We ran r²SCAN+rVV10 on Na2Mg(SO3)2·2H2O (space group P-1) and found that its cell volume (17 atoms) is 188.4 Å³. When Zn$_2$HgCdS$_4$ (space group P$\bar{4}$2m, #111) is calculated with DFT (PBEsol), the unit cell volume is 175.4 Å³ and the number of formula units Z is 1. We ran r²SCAN+U on NiTe$_2$O$_5$ (space group Pnma, #62) and found that its volume of the unit cell is 921.0 Å³ and its number of atoms in the cell is 64. We ran PET-OMat-S (machine-learned potential) on Mg$_3$Sr (space group P6$_3$/mmc, #194) and found that its unit cell volume is 237.3 Å³ and its number of atoms in the cell is 8.